K2PdS2 [Pbam]
functional: r²SCAN
hole effective mass mh* harmonically averaged over directions: 1.339 m_0
modulus of rigidity (Hill average): 17.68 GPa
Young's modulus (Voigt–Reuss–Hill average): 45.73 GPa
E − E(Immm): 22.86 meV/atom
νH: 0.293

K₃NaSe₄O₁₀ [Pm]
functional: SG4
remark: doubtful
hole effective mass mh* harmonically averaged over directions: 5.528 m_0

LiBaAs (lithium barium arsenide) [P6₃/mmc]
functional: EV93
hole effective mass mh* harmonically averaged over directions: 0.322 m_0

MgAg₂SnSe₄ (magnesium silver tin selenide) [I4̄2m]
functional: r²SCAN
hole effective mass mh* harmonically averaged over directions: 0.240 m_0

Si2HCl5 [P21/c]
functional: rVV10
hole effective mass mh* harmonically averaged over directions: 2.634 m_0
modulus of rigidity (Hill average): 3.32 GPa
Young's modulus (Voigt–Reuss–Hill average): 8.89 GPa
νH: 0.338

Ba₃Bi₂O₅Se [P4/mmm]
functional: rMGGAC
hole effective mass mh* harmonically averaged over directions: 0.209 m_0

NbSeSH [R3m], -4.5% uniaxial strain along [11-20], other dimensions held
functional: rVV10
hole effective mass mh* harmonically averaged over directions: 0.803 m_0
E(ε) − E(0): 23.15 meV/atom
applied uniaxial stress (σ > 0 for tension): -10.70 GPa

NO2 [P-1]
functional: LDA
remark: doubtful
hole effective mass mh* harmonically averaged over directions: 1.195 m_0